When orthorhombic PtPbTe (space group #29) is calculated with r2SCAN+rVV10, the net moment is 0.00 μB/formula unit.
We ran r2SCAN+rVV10 on monoclinic HfCrNSe2 (space group #11) and found that its magnetic moment per formula unit is 0.00 μB.
We ran r2SCAN+U+rVV10 on trigonal NiKAsCl6 (space group #149) and found that its magnetic moment is 2.00 μB per formula unit.
We ran r2SCAN+rVV10 on rock-salt CdS and found that its total magnetic moment per formula unit is 0.00 μB.